DFT results

DFT-PBE gives orthorhombic TiSiO₄ (C222₁) a unit cell volume of 934.0 Å³ and a number of formula units Z of 8.